First-principles data

We ran Boltzmann transport with scattering in proportion to the density of states (r2SCAN's bands fitted to HSE06's, with spin-orbit coupling) on monoclinic Cu$_{2}$MgIn$_{2}$S$_{5}$ [Cm, monoclinic] (temperature: 600, bands: hse06, doping: 19) and found that its S (n$_{e}$ = 10¹⁹ cm⁻³, T = 600 K, τ⁻¹ ∝ DOS) is -134 μV K⁻¹ and its thermopower at 600 K for 10¹⁹ cm⁻³ hole doping with a scattering rate proportional to the density of states is 372 μV K⁻¹.